Q: What does r²SCAN give for v<sub>F</sub><sup>×</sup> (site 1 of 2) in CsPd<sub>2</sub>F<sub>5</sub> [C2/c] (cell size N<sub>atoms</sub> = 32)?
A: The mean outward relaxation of the nearest neighbours around the defect is -0.117 angstrom and the largest atomic shift in the host crystal is 0.703 angstrom.

Q: What does r2SCAN+rVV10 give for In<sub>36</sub>RhTe<sub>17</sub>Se<sub>18</sub> [P3m1]?
A: The atomic volume is 31.7 Å3/atom.

Q: What does r²SCAN give for CaNi<sub>2</sub>In<sub>9</sub> [P6/mmm]?
A: The C<sub>11</sub> is 86.1 GPa, the C<sub>12</sub> is 66.5 GPa, the C<sub>13</sub> is 34.2 GPa, the C<sub>33</sub> is 87.7 GPa and the C<sub>44</sub> is 11.8 GPa.

Task: estimate the r2SCAN+rVV10 result for CrGa<sub>2</sub>S<sub>4</sub> [P-3m1].
Answer: atomic volume 20.2 Å3/atom

Q: What does r2SCAN+rVV10 give for BaGaSb [P3m1]?
A: The formation energy relative to the convex hull is 60 meV per atom, the cohesive energy is 3.53 eV atom⁻¹, the ρ<sub>calc</sub> is 5.73 g/cc and the formation energy E<sub>f</sub> calculated with spin–orbit coupling (SOC) is -0.843 eV atom⁻¹.

Task: estimate the r2SCAN + spin-orbit coupling result for NiRh<sub>9</sub>Ir<sub>2</sub> [P4/mmm].
Answer: magnetic anisotropy constant K -0.22 MJ/m³ and E<sub>MCA</sub> -0.23 meV per magnetic atom

Q: What does PBEsol give for MgPt<sub>4</sub>Ni<sub>4</sub> [I4/mmm]?
A: The ρ<sub>calc</sub> is 14.69 g/cc, the average nearest-neighbour interatomic distance is 2.567 angstrom, the unit-cell parameter a is 7.998 angstrom, the unit-cell parameter c is 3.674 angstrom and the average distance between Ni and its 12 nearest neighbours is 2.630 angstrom.

Task: estimate the r²SCAN result for a (110) slab of La<sub>3</sub>Ru<sub>4</sub>Sn<sub>13</sub> [Pm-3n] (outermost layer Sn, subsurface LaRu<sub>2</sub> and, on the other side, outermost layer 2 Sn, subsurface La).
Answer: γ<sub>avg</sub> 1.02 J m⁻² and mean surface stress (f<sub>xx</sub> + f<sub>yy</sub>)/2 (tension positive) 0.6 N/m

Q: What does r²SCAN give for CeIr2Sn2 [P4/nmm]?
A: The magnitude of the Ce spin magnetic moment with spin-orbit coupling is 0.96 Bohr magnetons.

Task: estimate the r2SCAN+SOC result for Sn<sub>Mg</sub> in Mg<sub>2</sub>LaPt<sub>2</sub> [P2/m] (1 of 12 replaced) (remark: doubtful: it includes the strain energy of another functional's geometry).
Answer: energy of substitution -0.05 eV

Q: What does r2SCAN shifted to the HSE06 gap give for LiTlPbF4 [P21/m]?
A: The long-wavelength refractive index is 1.78, the electronic part of the relative permittivity (ε<sub>el</sub>) is 3.16, the refractive index n (λ = 589 nm) is 1.81, the static electronic birefringence is 0.037, the Δn at 589 nm is 0.046 and the Abbe number is 29.

Task: estimate the LDA result for Sc2Al [P63/mmc].
Answer: atomic volume 19.9 Å3/atom